First-principles data

With r2SCAN+rVV10 shifted to the HSE06 gap, we obtain for C15H15N5O2 (space group P-1) an index of refraction at 32° to the a-axis for a wavelength of 589 nm of 1.80, a refractive index at 589 nm in a direction 42° from the b axis of 2.59 and a refractive index (589 nm, 26° from c) of 4.75.
Calculations on ZnPdHf2Ge2 (space group No. 26) with DFT-r2SCAN yield a 5d orbital population per Hf atom (occupied states) of 3.2, a mean energy of the filled hafnium 5d states measured from the Fermi level of -2.58 eV, a 4d orbital population per Pd atom (occupied states) of 9.2, a mean energy of the filled palladium 4d states measured from the Fermi level of -4.02 eV, a 3d orbital population per Zn atom (occupied states) of 9.9 and a mean energy of the filled zinc 3d states measured from the Fermi level of -8.06 eV.
With DFT-r2SCAN, we obtain for Co3Mn2As (space group No. 194) (remark: the magnetic order is undecided) a largest local moment of 3.95 Bohr magnetons, a μ0M of 0.00 T, an unsigned degree of spin polarisation at EF of 0.00 % and an energy advantage of parallel spin alignment over the best alternative arrangement of -0.8 meV per magnetic atom.
With r2SCAN+rVV10, we obtain for TiMn2Te6 (space group No. 12) (for T = 300 K) a phonon frequency below which 50% of the heat is carried of 33 cm^-1 and a phonon frequency below which 90% of the heat is carried of 72 cm^-1.
With DFT-r2SCAN, we obtain for Al0.41B0.37Mg0.22O1.39 glass (remark: a learned potential made the glass) an εs of 6.748.
Calculations on C16H28N2NiO8 (space group No. 2) with r2SCAN+rVV10 yield an abs(CQ) for Ni of 59.3 MHz and a highest ν_NQR(Ni) of 29.6 MHz.
Calculations on Zn4PtPdLa2 (space group No. 38) with DFT-r2SCAN (remark: metallic, and in good metals electrons carry most of the heat) yield a B/G of 3.73, a longitudinal sound velocity vL of 3.49 km/s, a shear wave velocity of 1.55 km/s, an average speed of sound of 1.75 km/s, a Debye characteristic temperature of 192 K and a minimum lattice thermal conductivity κ_min of 0.50 W/m-K.
Calculations on α-N (space group No. 205) with r2SCAN+rVV10 yield a ΔE(VB1–VB2) of 0.00 eV.
With DFT-r2SCAN, we obtain for In3AuCa3Si2 (space group No. 189) a bulk modulus of 61 GPa.
Calculations on Pb2Sr3Ba (space group No. 26) with r2SCAN + spin-orbit coupling yield a VB spin splitting of 10 meV, a VB spin-splitting coefficient α of 0.42 eV Å, an energy separation of the spin-split conduction bands of 0.00 meV and a conduction-band spin-splitting coefficient α of 0.23 eV Å.
With r2SCAN, against HSE06's band edges, we obtain for Na_i in Hf3SiO8 (space group No. 215) a depth of the donor charge transition level from the CBM of 0.83 eV and an energy separation between the deepest defect level and the nearest band edge of 0.83 eV.
Calculations on monoclinic SF6 with r2SCAN+rVV10 yield a C11 of 25.1 GPa, a C12 of 5.4 GPa, a C13 of 6.7 GPa, a C22 of 28.1 GPa, a C23 of 6.1 GPa and a C33 of 25.5 GPa.
Calculations on Zn2TeS (space group No. 8) with DFT-r2SCAN yield an isochoric specific heat capacity (298 K) of 0.322 J/g·K.
With DFT-HSE06, we obtain for ScP2Se6 (space group R3) a computed energy gap of 0.00 eV.
With DFT-r2SCAN, we obtain for GaZnAg4 (space group No. 25) a formation energy of 0.00 eV/atom.
Calculations on VS (space group Pnma) (-0.5% biaxial strain in the (001) plane) with DFT-r2SCAN yield a frequency of the lowest Γ-point optical mode (negative values denote imaginary frequencies) of 127.9 cm^-1.
With DFT-HSE06, we obtain for Cs2SeBr2Cl4 (space group No. 139) a computed energy gap of 2.72 eV.
With r2SCAN+rVV10, we obtain for Ge0.26Te0.74 glass (remark: a learned potential made the glass) a harmonic heat capacity at 500 K of 0.218 J/g·K and a harmonic heat capacity at 600 K of 0.218 J/g·K.
Calculations on Zn12CdMg11O24 (space group No. 164) with r2SCAN+rVV10 yield a V/N of 9.6 Å3/atom.
Calculations on V_Te in Cd5TeSe4 (space group No. 156) (position 1a, x/a = 0, y/b = 0, z/c = 0.92) with r2SCAN+rVV10 with HSE06 band edges (remark: further charges may be stable) yield a no-phonon line energy for hole trapping by the defect in charge state +1 of 0.65 eV and a classical hole capture barrier (q = +1) of 0.00 eV.
With r2SCAN+rVV10, we obtain for PdCoO2(01-12) on top of BaGeO3(001) a minimum interfacial distance of 1.93 angstrom and an interfacial dipole shift of 1.93 eV.
With DFT-r2SCAN, we obtain for Pd3Sr2O5 (space group No. 65) (remark: without LO-TO splitting) a top zone-centre optical mode of 643 cm^-1.
With DFT-r2SCAN, we obtain for a modified spinel Mg2SiO4(010) slab (half a plane of Mg termination above O) an offset of occupied surface levels above the VB edge of 0.80 eV, a depth of empty surface states below the conduction band minimum of 1.35 eV and a mean in-plane tensile surface stress of -2.1 N/m.
Calculations on Hf2Ge(101) on top of Ca2Ga2O5(110) with r2SCAN+rVV10 (remark: this method failed a lab check: work of separation) yield a work of separation per unit area of 2.04 J m⁻².
Calculations on NiZrSc (space group No. 62) with DFT-r2SCAN yield a modulus of rigidity of 36.6 GPa, an E-modulus of 97.8 GPa, a Poisson ratio of 0.34, a calculated density of 5.73 g/cc, a bulk modulus of 99.7 GPa and a universal anisotropy index A^U of 0.42.
Calculations on monolayer ZrSe3 on Cu3Au(111) with r2SCAN+rVV10 (remark: the sheet didn't stay whole) yield an energy per unit area to separate the interface into unrelaxed slabs of 1.420 J m⁻², an interlayer distance of 2.40 angstrom, a work function Φ of the contact of 4.808 eV and a shift of the vacuum level caused by the 2D overlayer of 0.078 eV.
With DFT-r2SCAN, we obtain for amorphous Ta66Nb23Ti11 oxide (remark: a learned potential made the glass) an εs of 20.694.
With r2SCAN+rVV10, we obtain for the Mössbauer hyperfine parameters of 119Sn in SnMnRb2Br6 (space group No. 225) an isomer shift (IS) at the Sn site relative to CaSnO3 or SnO2 of 4.16 mm/s, a Mössbauer quadrupole splitting of tin of 0.03 mm/s, a main component Vzz of the EFG tensor at Sn of -0.35 ×10²¹ V/m² and an EFG asymmetry parameter η at the Sn site of 0.00.
Calculations on Ir4NiY2Ge3 (space group No. 115) with DFT-r2SCAN yield a magnitude of the spin contribution to the nickel magnetic moment in the presence of SOC of 0.34 Bohr magnetons and a total spin mag. moment incl. SO coupling of 0.42 μB per formula unit.
Calculations on NiMnLaSi2 (space group No. 119) with DFT-r2SCAN yield a CIELAB lightness L* of 75, an a* of -1, a CIELAB b* of 1 and a CIELAB chroma of 2.
With DFT-r2SCAN, we obtain for Al3AgNi2 (space group No. 123) a nearest-neighbour Ni–Al distance of 2.46 angstrom and a nearest-neighbour Ag–Al distance of 2.82 angstrom.
Calculations on AgIn5 (space group P4/mmm) with DFT-PBEsol yield a frequency of the lowest Γ-point optical mode (negative values denote imaginary frequencies) of 14.66 cm^-1.